orthorhombic BaRhZn₃ (Imma) by r2SCAN => field gradient Vzz (Ba) -2.71 ×10²¹ V/m², field gradient's asymmetry (Ba) 0.00, quadrupole coupling size (Ba) 15.4 MHz, highest NQR line (Ba) 7.72 MHz, field gradient Vzz (Rh) 2.13 ×10²¹ V/m², field gradient's asymmetry (Rh) 1